formula; symmetry; theory; result
In1 La1 O1; P4/nmm; r2SCAN+D4; cell volume V (Z = 2) 142.2 Å³
N2 S1 Sn1 Y4; P-6m2; r2SCAN meta-GGA; cell volume V (Z = 1) 154.8 Å³
Cu3 Na5 O6; C2; r2SCAN meta-GGA; cell volume V (28 atoms) 380.2 Å³
tritantalum pentanitride (Ta3N5); Cmcm; DFT (PBE); cell volume V (32 atoms) 415.7 Å³
Cr2 Ir1; Fd-3m; AM05; "cell volume V 286.2 Å³; number of atoms in the cell 24; volume per atom 11.92 Å³"
LaBi3O6; P31c; DFT (PBE); "cell volume V 329.8 Å³; number of atoms in the cell 20"
Fe1 H2 Mn1 O4; P21; r2SCAN+U; cell volume V (Z = 2) 134.4 Å³
O9 Sr3 Ti2 Zr1; P-3m1; r2SCAN meta-GGA; "cell volume V (Z = 1) 190.0 Å³; volume per atom 12.66 Å³"
Ge2 S6 Si1; C2; PET-OMAD-S+D3(BJ) (machine-learned potential); "cell volume V 374.0 Å³; number of formula units Z 2"
N2 Pb1 Ti1; R-3m; DFT-LDA; "cell volume V (hexagonal axes) 148.1 Å³; number of atoms in the cell 12; volume per atom 12.34 Å³"
Ag2NiAu; P4/mmm; PET-OMAD-S (machine-learned potential); "cell volume V (4 atoms) 60.33 Å³; volume per atom 15.08 Å³"
Ag3 Pd5; Amm2; EAM (force field); cell volume V (16 atoms) 247.4 Å³
Ag2 La1 Zn3; P6/mmm; DFT-LDA; cell volume V (6 atoms) 107.6 Å³
O4 Sn1 Zn3; P4/mmm; r2SCAN meta-GGA; "cell volume V 93.73 Å³; number of atoms in the cell 8"
As1 Mg4 N1 Sb1; Cmcm; DFT (PBEsol); cell volume V (28 atoms) 504.2 Å³
Bi8 La6 O21; C2/m; r2SCAN meta-GGA; "cell volume V 2559 Å³; number of atoms in the cell 140; volume per atom 18.28 Å³"
Nb1 S2 Se2 Sn1; P-1; rVV10; "cell volume V 144.7 Å³; number of atoms in the cell 6"
Rb2K2SeS; Pmn21; DFT (PBEsol); "cell volume V (12 atoms) 399.4 Å³; volume per atom 33.28 Å³"
Li1 Pt1 Zn2; Fm-3m; DFT (PBEsol); cell volume V (Z = 4) 217.6 Å³
Mg1 O2 Zn1; P3m1; rigid-ion Morse (force field); "cell volume V 94.75 Å³; number of formula units Z 2"
As4 Ba3 Ge2; P21/c; r2SCAN+rVV10; "cell volume V 1097 Å³; number of atoms in the cell 36; volume per atom 30.48 Å³"
MgSiN2; R3m; PBE+D3; cell volume V (hexagonal axes, Z = 3) 130.9 Å³
HoCu2O4; C2/c; HSE06 hybrid DFT; "cell volume V 300.4 Å³; number of formula units Z 4; volume per atom 10.73 Å³"
Cu1 Ga1 O3 S1 Sr2; P4/nmm; r2SCAN meta-GGA; cell volume V (16 atoms) 234.4 Å³
Al1 N2 Sc1; P4/nmm; DFT (PBEsol); "cell volume V 79.20 Å³; number of atoms in the cell 8"
As3 Be2 Sb1 Si2; C2; r2SCAN meta-GGA; "cell volume V 324.5 Å³; number of formula units Z 2"
Br2 Gd2 Ge1; P-3m1; r2SCAN+rVV10; cell volume V (Z = 1) 147.6 Å³
In; Im-3m; HSE03; "cell volume V (2 atoms) 54.31 Å³; volume per atom 27.15 Å³"
Al2 Ga1 P3; Cc; r2SCAN meta-GGA; cell volume V (Z = 4) 489.8 Å³
Cd2SnO4; Pbam; r2SCAN meta-GGA; cell volume V (Z = 2) 177.6 Å³
Ru1 Sc1 Sn5; P4/mmm; r2SCAN meta-GGA; cell volume V (Z = 1) 159.8 Å³
Ni3 Sc1; Pm-3m; BEEF-vdW; cell volume V (Z = 1) 51.96 Å³